DFT results

With optB88-vdW, we obtain for WCaSeO₃ (space group No. 1) a unit cell volume (Z = 2) of 209.4 Å³.